HSE06 gives a monoclinic Zn3Se2S(13-3) slab [Cc] (terminated by Zn3Se2S over Zn3Se2S, from the bulk band edges) a surface ionization potential of 6.41 eV. PBEsol predicts that a monoclinic RbKN4(010) slab [C2/m] (film thickness 8.9 Å) has a density of states N(E) averaged over approximately E_F ± 0.2 eV of 0.716 states/eV per atom. r²SCAN gives orthorhombic LaAgSi [Immm] a Re ε_r at 633 nm wavelength of 4.9 and an imaginary dielectric function ε_2(633 nm) of 15. AMSET without the carriers' screening of phonons (r2SCAN's bands fitted to HSE06's, with spin-orbit coupling) gives orthorhombic Sc2SeS2 [Immm] an n-type carrier mobility at 600 K computed with AMSET of 18 cm2/V·s, a maximum n-type power factor at 600 K (AMSET) of 15.5 μW/(cm K²), a Seebeck coefficient calculated with AMSET at 600 K and an electron concentration of 10¹⁹ cm⁻³ of -351 μV K⁻¹, a peak n-type ZT at 600 K with an assumed lattice thermal conductivity of 0.40, an electron drift mobility along the second-best axis at T = 600 K from AMSET of 13 cm2/V·s and an electron POP scattering rate at 600 K (undoped crystal) of 170.3 per ps. r²SCAN gives NaLaMgWO6 [C2/m] a high-frequency dielectric constant ε_∞ (r2SCAN) of 4.10. r²SCAN gives tetragonal Y4Sc3 [I4/mmm] (remark: metallic, and in good metals electrons carry most of the heat) a B/G ratio of 1.72, a longitudinal sound velocity of 4.48 km s⁻¹, a transverse sound velocity of 2.56 km s⁻¹, a mean sound velocity v_m of 2.85 km s⁻¹, a Debye characteristic temperature of 273 K and an amorphous limit of the lattice thermal conductivity of 0.56 W/mK. r2SCAN+rVV10 with HSE06 band edges gives BAs(110) [F-43m] with a CsH(100) [Fm-3m] overlayer an E_v(CsH) - E_v(BAs) of 0.59 eV and an E_c(CsH) - E_c(BAs) of 2.06 eV. r²SCAN gives cubic Ta2Rh6B [Fm-3m] an absorption cross section per unit volume of a small sphere in water from 400 to 700 nm of 5.3 μm²/μm³ and an absorption cross section per unit volume of a small sphere in water from 700 to 1350 nm of 3.9 μm²/μm³. r2SCAN shifted to the HSE06 gap predicts that tetragonal Ti2Pd2InBi [I-42d] has a computed onset energy in excess of the band gap E_g of 0.32 eV, a direct absorption edge (α = 10 μm⁻¹) of 1.30 eV, a direct absorption coefficient at 589 nm of 69 per μm and a η_max of an ideal 0.5 μm thick solar cell (direct transitions only) of 17.0 %. rVV10 predicts that EuMnO3 [Pnma] has a magnetic moment of 0.61 μ_B/atom. HSE06 with spin–orbit coupling predicts that Mg2Ir5SiB2 [P4/mbm] has an intrinsic Seebeck coefficient at 300 K of 4 μV K⁻¹, an intrinsic Seebeck coefficient at 600 K of 7 μV K⁻¹ and an intrinsic Seebeck coefficient at 900 K of 10 μV K⁻¹. r²SCAN gives orthorhombic Ca2Rh3P3 [Immm] an absorption cross section per unit volume of a small sphere in water from 400 to 700 nm of 19 μm²/μm³ and an absorption cross section per unit volume of a small sphere in water from 700 to 1350 nm of 5.0 μm²/μm³. r²SCAN gives a tetragonal Hf2Pd(001) slab [I4/mmm] (terminated by Pd over Hf) a WF of 4.54 eV. r2SCAN+U gives VP3O9 [Cc] an E_f of -2.46 eV per atom. r²SCAN gives trigonal MgZn4O5 [P3m1] (remark: signs depend on the cell's orientation) an e15 component of the piezoelectric stress tensor of 0.48 C m⁻², an e22 component of the piezoelectric stress tensor of 0.00 C m⁻², an e31 component of the piezoelectric stress tensor of 0.62 C m⁻² and an e33 component of the piezoelectric stress tensor of -1.37 C m⁻². r2SCAN+rVV10 predicts that monoclinic Au3(AsF6)2F6 [P21/c] has a magnetic moment of 0.00 μ_B/atom.